We ran r2SCAN+rVV10 on K2BrCl5 (C2/m) and found that its total magnetic moment is 0.00 μB/formula unit. We ran r2SCAN+rVV10 on triclinic WVSn2O6 (P1, No. 1) and found that its total magnetic moment per formula unit is 0.00 Bohr magnetons. When rhombohedral PtMn3 (R-3m, No. 166) is calculated with PBEsol (remark: another spin order may be lower), the magnetic moment per formula unit is 1.60 μB. We ran r2SCAN on rhombohedral Fe6LiGe4 (R-3m, No. 166) and found that its magnetic moment is 0.00 μB/formula unit. When rhombohedral Ca3Na2I8 (R-3m, No. 166) is calculated with HSE06, the total magnetic moment is 0.00 μB per formula unit. When orthorhombic Ca7BaBr8F8 (Cmm2, No. 35) is calculated with vdW-DF3-opt2, the net magnetic moment is 0.00 μB/formula unit. We ran r2SCAN+rVV10 on tetragonal BeN2O6 (I-42d, No. 122) and found that its magnetic moment per formula unit is 0.00 μB. When monoclinic CrTa2Se6 (C2/m, No. 12) is calculated with HSE06, the total spin moment is 2.60 μB per formula unit.